First-principles data

| Crystal | Symmetry | Method | Result |
|---|---|---|---|
| Pd2Ga3 | #164 | PBEsol, quasi-harmonic to first order | α_L (directional mean, 300 K, PBEsol) 13.3 ×10⁻⁶ K⁻¹; average α_L (PBEsol, 300–1000 K) 13.6 ×10⁻⁶ K⁻¹; average Grüneisen parameter at 300 K (PBEsol) 1.90; isochoric thermal pressure coefficient at 300 K calculated with the PBEsol functional 4.73 MPa/K |
| Ti3Mo2Ga3H | #193 | PBEsol, quasi-harmonic to first order | α_L (directional mean, 300 K, PBEsol) 11.7 ×10⁻⁶ K⁻¹; average α_L (PBEsol, 300–1000 K) 12.8 ×10⁻⁶ K⁻¹; average Grüneisen parameter at 300 K (PBEsol) 2.17; isochoric thermal pressure coefficient at 300 K calculated with the PBEsol functional 5.81 MPa/K |
| Zr3Sn | #63 | PBEsol, quasi-harmonic to first order | α_L (directional mean, 300 K, PBEsol) 8.4 ×10⁻⁶ K⁻¹; average α_L (PBEsol, 300–1000 K) 8.7 ×10⁻⁶ K⁻¹; average Grüneisen parameter at 300 K (PBEsol) 1.42; isochoric thermal pressure coefficient at 300 K calculated with the PBEsol functional 2.70 MPa/K |
| MgSnSb2 | #115 | PBEsol, quasi-harmonic to first order | α_L (directional mean, 300 K, PBEsol) 3.4 ×10⁻⁶ K⁻¹; average α_L (PBEsol, 300–1000 K) 4.1 ×10⁻⁶ K⁻¹; average Grüneisen parameter at 300 K (PBEsol) 0.35; isochoric thermal pressure coefficient at 300 K calculated with the PBEsol functional 0.40 MPa/K |
| LuYCo4 | #216 | PBEsol, quasi-harmonic to first order | α_L (directional mean, 300 K, PBEsol) 11.6 ×10⁻⁶ K⁻¹; average α_L (PBEsol, 300–1000 K) 11.8 ×10⁻⁶ K⁻¹; average Grüneisen parameter at 300 K (PBEsol) 1.59; isochoric thermal pressure coefficient at 300 K calculated with the PBEsol functional 4.51 MPa/K |
| Th5Bi3Sb | P63/mcm | PBEsol, quasi-harmonic to first order | α_L (directional mean, 300 K, PBEsol) 10.3 ×10⁻⁶ K⁻¹; average α_L (PBEsol, 300–1000 K) 10.6 ×10⁻⁶ K⁻¹; average Grüneisen parameter at 300 K (PBEsol) 1.80; isochoric thermal pressure coefficient at 300 K calculated with the PBEsol functional 2.55 MPa/K |
| Zr5SiSb3 | #193 | PBEsol, quasi-harmonic to first order | α_L (directional mean, 300 K, PBEsol) 9.1 ×10⁻⁶ K⁻¹; average α_L (PBEsol, 300–1000 K) 9.6 ×10⁻⁶ K⁻¹; average Grüneisen parameter at 300 K (PBEsol) 1.77; isochoric thermal pressure coefficient at 300 K calculated with the PBEsol functional 3.40 MPa/K |
| U2OsC2 | I4/mmm | PBEsol, quasi-harmonic to first order | α_L (directional mean, 300 K, PBEsol) 5.7 ×10⁻⁶ K⁻¹; average α_L (PBEsol, 300–1000 K) 6.6 ×10⁻⁶ K⁻¹; average Grüneisen parameter at 300 K (PBEsol) 1.45 |
| Mg2Pd5ZnB2 | #127 | PBEsol, quasi-harmonic to first order | α_L (directional mean, 300 K, PBEsol) 12.6 ×10⁻⁶ K⁻¹; average α_L (PBEsol, 300–1000 K) 13.5 ×10⁻⁶ K⁻¹; average Grüneisen parameter at 300 K (PBEsol) 2.03; isochoric thermal pressure coefficient at 300 K calculated with the PBEsol functional 5.75 MPa/K |
| RbKMgF4 | #107 | PBEsol, quasi-harmonic to first order | α_L (directional mean, 300 K, PBEsol) 27.2 ×10⁻⁶ K⁻¹; average Grüneisen parameter at 300 K (PBEsol) 1.44; isochoric thermal pressure coefficient at 300 K calculated with the PBEsol functional 3.42 MPa/K |
| MoAl11 | #162 | PBEsol, quasi-harmonic to first order | α_L (directional mean, 300 K, PBEsol) 16.3 ×10⁻⁶ K⁻¹; average α_L (PBEsol, 300–1000 K) 17.4 ×10⁻⁶ K⁻¹; average Grüneisen parameter at 300 K (PBEsol) 1.95; isochoric thermal pressure coefficient at 300 K calculated with the PBEsol functional 4.67 MPa/K |
| CaCu2Si2 | #139 | PBEsol, quasi-harmonic to first order | α_L (directional mean, 300 K, PBEsol) 13.3 ×10⁻⁶ K⁻¹; average α_L (PBEsol, 300–1000 K) 14.3 ×10⁻⁶ K⁻¹; average Grüneisen parameter at 300 K (PBEsol) 1.66; isochoric thermal pressure coefficient at 300 K calculated with the PBEsol functional 3.96 MPa/K |
| LuCo3B2 | #191 | PBEsol, quasi-harmonic to first order | α_L (directional mean, 300 K, PBEsol) 7.5 ×10⁻⁶ K⁻¹; average α_L (PBEsol, 300–1000 K) 8.9 ×10⁻⁶ K⁻¹; average Grüneisen parameter at 300 K (PBEsol) 1.54; isochoric thermal pressure coefficient at 300 K calculated with the PBEsol functional 5.19 MPa/K; coefficient of linear thermal expansion parallel to the a axis at 300 K calculated with PBEsol 5.9 ×10⁻⁶ K⁻¹; PBEsol thermal expansion coefficient of lattice parameter b at T = 300 K 5.9 ×10⁻⁶ K⁻¹ |
| Li4MgP2 | #160 | PBEsol, quasi-harmonic to first order | α_L (directional mean, 300 K, PBEsol) 24.4 ×10⁻⁶ K⁻¹; average Grüneisen parameter at 300 K (PBEsol) 1.47; isochoric thermal pressure coefficient at 300 K calculated with the PBEsol functional 3.40 MPa/K |
| CaSn3 | Pm-3m | PBEsol, quasi-harmonic to first order | α_L (directional mean, 300 K, PBEsol) 21.9 ×10⁻⁶ K⁻¹; average Grüneisen parameter at 300 K (PBEsol) 2.07; isochoric thermal pressure coefficient at 300 K calculated with the PBEsol functional 3.27 MPa/K |
| MoCoB | #62 | PBEsol, quasi-harmonic to first order | α_L (directional mean, 300 K, PBEsol) 6.1 ×10⁻⁶ K⁻¹; average α_L (PBEsol, 300–1000 K) 7.2 ×10⁻⁶ K⁻¹; average Grüneisen parameter at 300 K (PBEsol) 1.77; isochoric thermal pressure coefficient at 300 K calculated with the PBEsol functional 5.96 MPa/K |